[r2SCAN+rVV10 with HSE06 band edges] ilmenite-type TiSnO3 (R-3), Nb on Ti's site: transition level above valence band (0/-1) = 1.35 eV
[HSE06+D3(BJ)] V3Se2Te4 (P3m1, trigonal), ferromagnetic order: net moment = 0.34 μB/atom
[HSE06] CeCmV2O8 (I-4m2, tetragonal): computed band gap = 1.86 eV
[r2SCAN+rVV10] Fe (111) (Im-3m) on Cs2SnCl6 (111) (Fm-3m): shortest distance across = 2.37 Å, interface dipole = 0.407 eV
[r2SCAN+rVV10] RbCuCrTe2Se (P21/m, monoclinic): site moments (Cu) = -0.08 μB, site moments (Cr) = 2.93 μB, site moments (Se) = -0.08 μB
[r2SCAN] Eu-Pd-Al compound EuPd3Al2 (P6/mmm, hexagonal): resistivity times mean free path along worst axis = 33.4 ×10⁻¹⁶ Ω m², spin polarisation of current = -23 %
[r2SCAN + spin-orbit coupling] half-Heusler YPdSb (F-43m, cubic), n-type conduction (remark: The undoped crystal's own electrons and holes change the coefficient by 10 μV/K or more up to 10¹⁸ per cm³ at 300 K, up to 10²⁰ at 600 K and up to 10²⁰ at 900 K, and the second set's often at heavier doping and lower temperature too. Those values, of which some even have their sign reversed, hang on the gap, and on giving electrons and holes the same relaxation time. HSE06 gives these bands a gap of 0.34 eV): Seebeck coefficient at 900 K (doping 1e+18 per cm³) = 16 μV/K, Seebeck coefficient at 900 K (doping 1e+19 per cm³) = -19 μV/K, Seebeck coefficient at 900 K (doping 1e+20 per cm³) = -223 μV/K, Seebeck coefficient at 900 K (doping 1e+21 per cm³) = -134 μV/K
[r2SCAN+rVV10 shifted to the HSE06 gap] BaGeS2 (P21/c, monoclinic): computed onset above band gap = 0.09 eV, onset of direct absorption at 10 per μm = 3.12 eV, direct absorption at 589 nm = 0.00 per μm, efficiency of an ideal solar cell 0.5 μm thick by direct absorption = 8.5 %
[r2SCAN+rVV10] glassy Ge28Sb14Te34Se24 (remark: a learned potential made the glass; this method failed its lab check; its conductivities tend to be low): Allen-Feldman thermal conductivity (100 K) = 0.140 W/(m K), Allen-Feldman thermal conductivity (150 K) = 0.147 W/(m K), Allen-Feldman thermal conductivity (200 K) = 0.150 W/(m K), Allen-Feldman thermal conductivity (250 K) = 0.151 W/(m K), Allen-Feldman thermal conductivity (400 K) = 0.152 W/(m K), Allen-Feldman thermal conductivity (500 K) = 0.153 W/(m K)
[r2SCAN+rVV10] sodium europium magnesium antimonide Na2EuMgSb2 (Pmc21, orthorhombic): electrons per atom (filled shells, Eu 5d) = 1.6, electrons per atom (filled shells, Eu 4f) = 6.9, band centre from the valence band top (filled shells, Eu 4f) = -0.23 eV, electrons per atom (filled shells, Sb 5s) = 1.6, band centre from the valence band top (filled shells, Sb 5s) = -9.41 eV, electrons per atom (filled shells, Sb 5p) = 4.4
[r2SCAN] Y-Mg-Cu-Ag compound YMgCuAg (F-43m, cubic): mean Bader charge (Y) = 1.61 e, mean Bader charge (Mg) = 1.48 e, mean Bader charge (Cu) = -1.42 e, mean Bader charge (Ag) = -1.67 e
[r2SCAN+rVV10 with HSE06 band edges] La2SiO5 (100) (P21/c)/Nb2O5 (111) (C2/c): valence offset (film less substrate) = 0.75 eV, conduction offset (film less substrate) = 2.88 eV